Calculated properties

* Mg₂SbN in R-3m: PET-OMat-S (machine-learned potential) cell volume (hexagonal axes, 12 atoms) 205.6 Å³
* Fe₂HoBaO₅ in Pmma: PBE+U cell volume (Z = 2) 241.2 Å³
* Rb2CdBr6 in P21/c: r2SCAN+rVV10 cell volume 612.9 Å³, number of atoms in the cell 18, volume per atom 34.05 Å³
* In2GaSb3 in P3m1: DFT-PBEsol cell volume (Z = 1) 195.6 Å³
* WSSe in Cm: SevenNet-0+D3(BJ) (machine-learned potential) cell volume (12 atoms) 225.7 Å³, volume per atom 18.81 Å³
* manganese monogermanide in P4/mmm: DFT-r2SCAN cell volume 30.60 Å³, number of atoms in the cell 2, volume per atom 15.30 Å³
* Al₂Co₃Cu in P4/mmm: DFT-PBEsol cell volume (6 atoms) 66.69 Å³
* Sn7Ge in P-43m: PET-OMAD-S (machine-learned potential) cell volume 265.5 Å³, number of formula units Z 1
* Zn₂CdS₂Se in Imm2: PET-OMat-S (machine-learned potential) cell volume (Z = 2) 277.1 Å³
* OsHfSi in Amm2: DFT-r2SCAN cell volume 560.9 Å³, number of formula units Z 12
* ludwigite-type Ni₂GaO₅B: DFT-HSE06 cell volume 333.0 Å³, number of formula units Z 4
* Pd₉Cr₂Mg in P4/mmm: DFT-r2SCAN cell volume 178.7 Å³, number of formula units Z 1, volume per atom 14.89 Å³